Simulation summary

## CaY2Po4 (P2/m)
r²SCAN+rVV10 results
compression modulus: 34 GPa

## ScMg2Ga3 (P4/mmm)
r²SCAN results
average Bader volume of Sc: 12.5 Å³
average Bader volume of Mg: 6.4 Å³
average Bader volume of Ga: 28.5 Å³

## NiPtAg12 (P-1, #2)
r²SCAN results
E_f: 0.05 eV/atom

## HgGa4P4Se (R3m, #160), electron carriers
HSE06 with spin–orbit coupling results
Seebeck coefficient at 600 K and a carrier concentration of 1e+18 cm⁻³: -431 μV K⁻¹
Seebeck coefficient at 600 K and a carrier concentration of 1e+19 cm⁻³: -274 μV K⁻¹
Seebeck coefficient at 600 K and a carrier concentration of 1e+20 cm⁻³: -189 μV K⁻¹
Seebeck coefficient at 600 K and a carrier concentration of 1e+21 cm⁻³: -84 μV K⁻¹